Simulation summary

Task: estimate the r2SCAN meta-GGA result for the lanthanum nickel copper silicide LaNiCuSi2 (No. 129) (remark: metallic, and in good metals electrons carry most of the heat).
Answer: Pugh's ratio B/G 1.67, speed of sound (longitudinal) 5.88 km/s, transverse sound velocity 3.39 km/s, average acoustic velocity 3.77 km/s, Debye temperature 440 K and minimum lattice thermal conductivity κ_min 1.1 W/(m·K)

Q: What does r2SCAN meta-GGA give for LiGaGeO4 (No. 148)?
A: The Bader partial charge averaged over Li sites is 0.90 e, the Bader partial charge averaged over Ga sites is 1.96 e, the Bader partial charge averaged over Ge sites is 2.50 e and the Bader partial charge averaged over O sites is -1.34 e.